With r2SCAN shifted to the HSE06 gap, we obtain for TaNdNaKO5 [P4/nmm] a refractive index at long wavelengths of 1.83, an electronic permittivity of 3.34, a refractive index at 589 nm of 1.86, a birefringence at long wavelengths of 0.006, a birefringence at 589 nm of 0.008 and a Abbe number of 43. With r2SCAN+U shifted to the HSE06 gap, we obtain for GaAlCr2O6 [R3] a refractive index at long wavelengths of 2.03, an electronic permittivity of 4.10, a refractive index at 589 nm of 2.07, a birefringence at long wavelengths of 0.001, a birefringence at 589 nm of 0.003 and a Abbe number of 35. With r2SCAN+rVV10 shifted to the HSE06 gap, we obtain for ordered Rb0.25K0.75Cl [Pm-3m] a refractive index at long wavelengths of 1.54, an electronic permittivity of 2.38, a refractive index at 589 nm of 1.56, a Abbe number of 51, an onset of direct absorption at 1 per μm of 6.49 eV and a theoretical onset above band gap of 0.01 eV. Calculations on magnesium iodide [R-3m] with r2SCAN shifted to the HSE06 gap+SOC yield a refractive index at long wavelengths of 2.05, an electronic permittivity of 4.19, a refractive index at 589 nm of 2.11, a birefringence at long wavelengths of 0.038, a birefringence at 589 nm of 0.045 and a Abbe number of 24. Calculations on AuGdSe2 [P-421m] with r2SCAN shifted to the HSE06 gap yield a refractive index at long wavelengths of 3.08, an electronic permittivity of 9.47, a refractive index at 589 nm of 3.56, a birefringence at long wavelengths of 0.194, a birefringence at 589 nm of 0.142 and an onset of direct absorption at 1 per μm of 1.36 eV. Calculations on PuFeLiO6 [P42nm] with r2SCAN shifted to the HSE06 gap yield a refractive index at long wavelengths of 2.63, an electronic permittivity of 6.90, a refractive index at 589 nm of 2.99, a birefringence at long wavelengths of 0.188, a birefringence at 589 nm of 0.074 and an onset of direct absorption at 1 per μm of 2.49 eV. With r2SCAN+rVV10 shifted to the HSE06 gap, we obtain for UBr4Cl [P-1] a refractive index at long wavelengths of 2.01, an electronic permittivity of 4.05, a refractive index at 589 nm of 2.12, a birefringence at long wavelengths of 0.049, a birefringence at 589 nm of 0.055 and an onset of direct absorption at 1 per μm of 3.06 eV. With r2SCAN shifted to the HSE06 gap, we obtain for TaPa3Na4N8 [R-3m] a refractive index at long wavelengths of 2.48, an electronic permittivity of 6.13, a refractive index at 589 nm of 2.62, a birefringence at long wavelengths of 0.474, a birefringence at 589 nm of 0.558 and a Abbe number of 13. With r2SCAN+rVV10 shifted to the HSE06 gap, we obtain for Pb6Se5S [C2/m] a refractive index at long wavelengths of 4.03, an electronic permittivity of 16.3, a refractive index at 589 nm of 5.15, a birefringence at long wavelengths of 0.005, a birefringence at 589 nm of 0.010 and an onset of direct absorption at 1 per μm of 0.94 eV. Calculations on RhBiCl6 [C2] with r2SCAN+rVV10 shifted to the HSE06 gap yield a refractive index at long wavelengths of 2.10, an electronic permittivity of 4.42, a refractive index at 589 nm of 2.19, a birefringence at long wavelengths of 0.081, a birefringence at 589 nm of 0.090 and a Abbe number of 16. Calculations on Na2ThUN4 [P2/m] with r2SCAN shifted to the HSE06 gap+SOC yield a refractive index at long wavelengths of 2.50, an electronic permittivity of 6.27, a refractive index at 589 nm of 2.74, a birefringence at long wavelengths of 0.506, a birefringence at 589 nm of 0.640 and an onset of direct absorption at 1 per μm of 2.31 eV. Calculations on C2H10Cl2N2Pt [P4/mnc] with r2SCAN+rVV10 shifted to the HSE06 gap yield a refractive index at long wavelengths of 1.84, an electronic permittivity of 3.38, a refractive index at 589 nm of 1.89, a birefringence at long wavelengths of 0.041, a birefringence at 589 nm of 0.068 and an onset of direct absorption at 1 per μm of 4.06 eV. Calculations on Mg5CaAs4 [P-3m1] with r2SCAN shifted to the HSE06 gap yield a refractive index at long wavelengths of 2.91, an electronic permittivity of 8.44, a refractive index at 589 nm of 3.33, a birefringence at long wavelengths of 0.093, a birefringence at 589 nm of 0.234 and an onset of direct absorption at 1 per μm of 2.27 eV. With r2SCAN shifted to the HSE06 gap, we obtain for Na2P2S6 [P21/m] a refractive index at long wavelengths of 2.09, an electronic permittivity of 4.36, a refractive index at 589 nm of 2.18, a birefringence at long wavelengths of 0.217, a birefringence at 589 nm of 0.254 and a Abbe number of 16. With r2SCAN+rVV10 shifted to the HSE06 gap, we obtain for Ba3GeS5 [I4/mcm] a refractive index at long wavelengths of 2.25, an electronic permittivity of 5.06, a refractive index at 589 nm of 2.35, a birefringence at long wavelengths of 0.019, a birefringence at 589 nm of 0.022 and an onset of direct absorption at 1 per μm of 3.41 eV. With r2SCAN+U shifted to the HSE06 gap, we obtain for Co9Cu3O16 [C222] a refractive index at long wavelengths of 2.47, an electronic permittivity of 6.09, a refractive index at 589 nm of 2.67, a birefringence at long wavelengths of 0.029, a birefringence at 589 nm of 0.035 and an onset of direct absorption at 1 per μm of 2.47 eV.